First-principles data

- As4LiMgY3 (space group R3m), temperature: 300, mass of: Y, mass: 45.0: Boltzmann equation in r2SCAN+rVV10, with Y's mass set to 45 κl,avg (300 K, BTE, r2SCAN, mass of one element modified) 11.69 W/m-K, largest principal value of the r2SCAN BTE lattice thermal conductivity tensor at 300 K with the mass of one element artificially altered 12.59 W/m-K, smallest principal component of the lattice thermal conductivity tensor at 300 K from the Boltzmann transport equation with r²SCAN and a modified mass for one element 9.88 W/m-K, κ_lat anisotropy ratio (max/min) at 300 K from the r2SCAN phonon BTE with mass substitution on a single element 1.27, isotopically pure average lattice thermal conductivity at 300 K (r2SCAN, BTE, one element's mass changed) 11.73 W/m-K, average frequency-normalised phonon broadening at 300 K from Boltzmann transport in r2SCAN with a modified mass for one element 0.70 %
- HfSe3 (hafnium triselenide) (space group P21/m), temperature: 300, mass of: Se, mass: 32.1: Boltzmann equation in r2SCAN+rVV10, with Se's mass set to 32.1 κl,avg (300 K, BTE, r2SCAN, mass of one element modified) 6.87 W/m-K, largest principal value of the r2SCAN BTE lattice thermal conductivity tensor at 300 K with the mass of one element artificially altered 13.22 W/m-K, smallest principal component of the lattice thermal conductivity tensor at 300 K from the Boltzmann transport equation with r²SCAN and a modified mass for one element 1.07 W/m-K, κ_lat anisotropy ratio (max/min) at 300 K from the r2SCAN phonon BTE with mass substitution on a single element 12.31, isotopically pure average lattice thermal conductivity at 300 K (r2SCAN, BTE, one element's mass changed) 6.95 W/m-K, average frequency-normalised phonon broadening at 300 K from Boltzmann transport in r2SCAN with a modified mass for one element 2.29 %
- SeSi2 (space group Ama2), temperature: 300, grain: 20, mass of: Se, mass: 28.1: Boltzmann equation in r2SCAN, with Se's mass set to 28.1 κl,avg (300 K, BTE, r2SCAN, mass of one element modified) 21.43 W/m-K, largest principal value of the r2SCAN BTE lattice thermal conductivity tensor at 300 K with the mass of one element artificially altered 24.18 W/m-K, smallest principal component of the lattice thermal conductivity tensor at 300 K from the Boltzmann transport equation with r²SCAN and a modified mass for one element 19.03 W/m-K, κ_lat anisotropy ratio (max/min) at 300 K from the r2SCAN phonon BTE with mass substitution on a single element 1.27, isotopically pure average lattice thermal conductivity at 300 K (r2SCAN, BTE, one element's mass changed) 22.04 W/m-K, average frequency-normalised phonon broadening at 300 K from Boltzmann transport in r2SCAN with a modified mass for one element 0.80 %
- AlB2O6Y (space group R-3), temperature: 300, mass of: Y, mass: 27.0: Boltzmann equation in r2SCAN, with Y's mass set to 27 κl,avg (300 K, BTE, r2SCAN, mass of one element modified) 16.27 W/m-K, largest principal value of the r2SCAN BTE lattice thermal conductivity tensor at 300 K with the mass of one element artificially altered 17.59 W/m-K, smallest principal component of the lattice thermal conductivity tensor at 300 K from the Boltzmann transport equation with r²SCAN and a modified mass for one element 13.61 W/m-K, κ_lat anisotropy ratio (max/min) at 300 K from the r2SCAN phonon BTE with mass substitution on a single element 1.29, isotopically pure average lattice thermal conductivity at 300 K (r2SCAN, BTE, one element's mass changed) 16.38 W/m-K, average frequency-normalised phonon broadening at 300 K from Boltzmann transport in r2SCAN with a modified mass for one element 1.21 %